DFT-LDA predicts that Sr₂Cs₂PAs in #99 has a conventional cell volume of 221.2 Å³, a number of atoms in the cell of 6 and a volume per atom of 36.87 Å³. GGA-PBE gives tetragonal MgH₂ a unit cell volume of 61.13 Å³ and a number of atoms in the cell of 6. optPBE-vdW gives AlCuPt₂ in #123 a volume of the unit cell (4 atoms) of 57.17 Å³. PET-MAD-S 1.6 (machine-learned potential) gives body-centered cubic Ti a volume of the conventional unit cell (2 atoms) of 34.64 Å³. DFT-LDA gives InPd₂W in #123 a cell volume (Z = 1) of 62.07 Å³. PET-OMAD-S (machine-learned potential) gives NiCoB₂ in #11 a cell volume (8 atoms) of 61.63 Å³. OFR2 predicts that Cd₃SeTe₂ in #156 has a unit cell volume of 192.8 Å³ and a number of atoms in the cell of 6. r2SCAN meta-GGA gives MoW₂O₉ in #35 a unit cell volume of 366.2 Å³ and a number of formula units Z of 2. DFT-LDA gives In3SbAs2 in I-4m2 a cell volume V (12 atoms) of 355.3 Å³ and a volume per atom of 29.60 Å³. r2SCAN meta-GGA gives In₄Y₃La in #51 a volume of the conventional unit cell of 439.5 Å³, a number of formula units Z of 2 and a volume per atom of 27.47 Å³. GGA-PBEsol gives Pd₂Ba₂H in #38 a unit cell volume (Z = 2) of 229.4 Å³. GFN1-xTB (tight binding) gives 2H-WSe₂ a unit-cell volume of 113.1 Å³ and a number of atoms in the cell of 6. r2SCAN+rVV10 predicts that BiErTe₃ in #160 has a cell volume (hexagonal axes) of 510.3 Å³ and a number of formula units Z of 3. GGA-PBE predicts that Cu₄Nb₅Si₄ in #87 has a cell volume of 378.3 Å³ and a number of atoms in the cell of 26. r2SCAN+rVV10 gives C₄H₁₀Cl₂GaN in #14 a conventional cell volume (72 atoms) of 778.3 Å³. r2SCAN+rVV10 predicts that SrBaNH in #160 has a unit cell volume (hexagonal axes) of 256.9 Å³ and a number of formula units Z of 3.